First-principles data

La2Si3O9 (P63/m), (0001) surface, ending in La over 3 O, from the bulk band edges / hybrid DFT (HSE06) / surface electron affinity -2.52 eV
HfRh$_{5}$Zn$_{4}$ (P4/mmm) / DFT (r2SCAN) / field gradient Vzz (Hf) 6.17 ×10²¹ V/m² / field gradient's asymmetry (Hf) 0.00 / quadrupole coupling size (Hf) 503 MHz / highest NQR line (Hf) 108 MHz
TaVMn (Cmcm), neutral Mn vacancy, Mn-rich / DFT (r2SCAN) / defect formation energy 2.16 eV
EuFe4P12 (Im-3) / DFT (r2SCAN) / net moment 0.31 μB per atom
NaMnInBr$_{4}$ (P2$_{1}$/m) / r2SCAN+U+rVV10 / field gradient Vzz (Na) -0.46 ×10²¹ V/m² / field gradient's asymmetry (Na) 0.64 / quadrupole coupling size (Na) 1.15 MHz / highest NQR line (Na) 0.614 MHz / field gradient Vzz (Mn) 1.40 ×10²¹ V/m² / field gradient's asymmetry (Mn) 0.97
TlFeO3 (Pnma, no. 62) / r2SCAN+U / bulk modulus 182 GPa
ordered In$_{0.25}$Ga$_{0.75}$P$_{0.5}$Sb$_{0.5}$ (Amm2) / DFT (PBEsol) (remark: without LO-TO splitting) / top optical phonon 320 cm⁻¹
Ag3InGa2Se6 (C2/m) / vdW-DF / density of states within about 0.4 eV of the Fermi level 0.334 states/eV per atom
LiGaGe(10-10) surface (P6$_{3}$mc), top layer half a plane of Li, then GaGe / DFT (r2SCAN) / tensile surface stress averaged over directions -0.5 N/m
Cs2Hg3S4 (Ibam), on the r2SCAN+rVV10 structure / G0W0@r2SCAN, plus r2SCAN's shift by spin-orbit coupling / calculated least direct gap 3.28 eV [measured: band gap = 2.81 eV (direct)]
CrNiP2 (Pmc21) / DFT (r2SCAN) (remark: metallic, and in good metals electrons carry most of the heat) / bulk over shear modulus 1.34 / longitudinal sound speed 6.99 km/s / transverse sound speed 4.28 km/s / mean sound speed 4.72 km/s / Debye temperature 609 K / minimum lattice thermal conductivity 1.6 W/(m K)
Ge$_{2}$P$_{2}$Te$_{5}$ (P-3m1) / DFT-LDA / lowest optical phonon at the zone centre (negative if imaginary) -74.09 cm⁻¹